DFT results

Crystal	Space group	Method	Result
Rb2CrAgH6	#164	DFT (r2SCAN)	formation energy -0.15 eV/atom
Mg2RhZn	#6	DFT (r2SCAN)	Rh 4d projected DOS at the Fermi level (states/eV per Rh atom) 0.37; Zn 3d projected DOS at the Fermi level (states/eV per Zn atom) 0.005